Simulation summary

Q: What does TASK give for tetragonal B2 Ca1 S4 (I4/m, No. 87)?
A: The calculated smallest direct gap is 4.130 eV.

Task: estimate the r2SCAN+rVV10 with HSE06 band edges result for Cu(100)/Pb₂ZrTiO₆(110) [perovskite (100)] (remark: this method failed a lab check: a barrier's change between two metals on one substrate).
Answer: hole barrier 2.78 eV

Task: estimate the r2SCAN+U result for FeSn2SbO8 (Immm).
Answer: net magnetic moment 0.00 μB per atom

Task: estimate the r²SCAN result for CaPdAl (P-62m).
Answer: formation energy -0.70 eV per atom

Task: estimate the HSE06 result for tetragonal Ba7 O24 Sr1 Ti8 (I4mm, No. 107).
Answer: formation energy -3.23 eV per atom

Q: What does HSE06 give for rhombohedral Ca1 F6 Li2 Ni1 (R3, No. 146)?
A: The sizes of the largest moments within atomic spheres (Ni) is 1.76 μB.

Task: estimate the r²SCAN result for Ta4SiP (P4/mcc).
Answer: unscreened plasma energy of free electrons 3.93 eV, least unscreened plasma energy over polarisations 3.76 eV, lowest plasmon 21.54 eV, sunlight absorbed by an opaque piece 44 %, daylight through a 10 nm film 20 % and width of hyperbolic range 0.00 eV

Task: estimate the r2SCAN+rVV10 result for LiSrScCl6 (P-31c).
Answer: energy above hull 16 meV/atom, cohesive energy 4.29 eV/atom and density 2.59 g/cm³